- Cs2KUBr6 (Fm-3m): r2SCAN+U energy above hull 29 meV/atom, density 3.92 g/cm³
- CuPdF4 (Pc): r²SCAN energy above hull 25 meV/atom, cohesive energy 3.52 eV/atom, density 5.40 g/cm³
- Br$_{5}$Cl$_{2}$Hg$_{2}$Rb$_{3}$ (I4/mmm, #139): r2SCAN+rVV10 energy above hull 55 meV/atom, cohesive energy 2.50 eV/atom, density 4.56 g/cm³, formation energy with spin-orbit coupling -1.332 eV/atom
- AlO$_{8}$RbW$_{2}$ (P-3m1, #164): r²SCAN energy above hull 14 meV/atom, cohesive energy 6.14 eV/atom, density 5.01 g/cm³, formation energy with spin-orbit coupling -2.548 eV/atom
- C$_{16}$H$_{11}$NO (P-1, #2): r2SCAN+rVV10 energy above hull 438 meV/atom, cohesive energy 5.19 eV/atom, density 1.29 g/cm³
- BaC$_{2}$N$_{2}$S$_{2}$ (C2/c, #15): r²SCAN energy above hull 135 meV/atom, cohesive energy 5.27 eV/atom, density 2.75 g/cm³
- KHoBeF6 (P21/m): r²SCAN (remark: 4f levels left out) energy above hull 0.0 meV/atom, density 4.67 g/cm³
- Mg$_{2}$O$_{8}$Ta$_{2}$Ti (C2/c, #15): r2SCAN+U energy above hull 56 meV/atom, density 6.55 g/cm³, formation energy with spin-orbit coupling -3.097 eV/atom
- C$_{9}$H$_{11}$FN$_{2}$O$_{3}$ (P-1, #2): r2SCAN+rVV10 energy above hull 223 meV/atom, cohesive energy 4.79 eV/atom, density 1.60 g/cm³
- C$_{8}$H$_{7}$F$_{3}$O$_{6}$PbS (P-1, #2): r2SCAN+rVV10 energy above hull 268 meV/atom, cohesive energy 4.78 eV/atom, density 2.87 g/cm³, formation energy with spin-orbit coupling -0.767 eV/atom
- SrSiO3 (Pna21): r²SCAN energy above hull 75 meV/atom, cohesive energy 6.19 eV/atom, density 3.18 g/cm³ [observed: SrSiO3 (hexagonal SrSiO3): density = 3.65 g/cm³ (single crystal)]
- La$_{3}$O$_{11}$TaTi$_{2}$ (Pmc2$_{1}$, #26): r²SCAN energy above hull 7 meV/atom, cohesive energy 7.14 eV/atom, density 6.51 g/cm³, formation energy with spin-orbit coupling -3.590 eV/atom
- CuO$_{6}$SbSn (P4$_{2}$nm, #102): r²SCAN energy above hull 28 meV/atom, cohesive energy 4.33 eV/atom, density 6.61 g/cm³, formation energy with spin-orbit coupling -1.354 eV/atom
- WO3 (Cmcm): r²SCAN energy above hull 0.0 meV/atom, cohesive energy 6.43 eV/atom, density 6.88 g/cm³, formation energy with spin-orbit coupling -2.293 eV/atom [observed: WO3 (P21/c): cohesive energy = 2439.8 kJ/mol (enthalpy of atomisation at 298.15 K); WO3 (monoclinic, P21/c): density = 7.2 g/cm³; WO3 (yellow, P21/c): formation enthalpy = -200.8 kcal/mol (298 K)]
- Cl$_{6}$MnPbTl (P1, #1): r2SCAN+U+rVV10 energy above hull 61 meV/atom, density 4.94 g/cm³, formation energy with spin-orbit coupling -1.221 eV/atom
- Br$_{4}$PtSr (I-4m2, #119): r2SCAN+rVV10 energy above hull 88 meV/atom, cohesive energy 3.61 eV/atom, density 5.16 g/cm³, formation energy with spin-orbit coupling -1.258 eV/atom
- Ca$_{3}$MgO$_{8}$Si$_{2}$ (P2$_{1}$/c, #14): r²SCAN energy above hull 17 meV/atom, cohesive energy 6.11 eV/atom, density 3.33 g/cm³ [observed: density = 3.33 g/cm³ (merwinite)]
- Th3As2N2 (C2/m): r²SCAN energy above hull 0.0 meV/atom, cohesive energy 6.53 eV/atom, density 9.18 g/cm³, formation energy with spin-orbit coupling -1.801 eV/atom
- CdZn4Te5 (P3m1): r2SCAN+rVV10 energy above hull 18 meV/atom, cohesive energy 2.57 eV/atom, density 5.73 g/cm³, formation energy with spin-orbit coupling -0.504 eV/atom
- AtBr$_{5}$K$_{2}$ (P-1, #2): r2SCAN+rVV10 energy above hull 79 meV/atom, density 3.83 g/cm³, formation energy with spin-orbit coupling -1.033 eV/atom
- Li$_{3}$MgNi$_{3}$O$_{8}$ (P1, #1): r2SCAN+U energy above hull 73 meV/atom, density 4.35 g/cm³
- Mg$_{2}$NiO$_{3}$ (C2/m, #12): r2SCAN+U energy above hull 7 meV/atom, density 4.66 g/cm³
- Cl$_{6}$RbSb (C2/c, #15): r2SCAN+rVV10 energy above hull 0.0 meV/atom, cohesive energy 2.80 eV/atom, density 3.19 g/cm³, formation energy with spin-orbit coupling -1.361 eV/atom
- CrN$_{4}$Zn$_{3}$ (Pmn2$_{1}$, #31): r²SCAN energy above hull 0.0 meV/atom, cohesive energy 3.65 eV/atom, density 5.60 g/cm³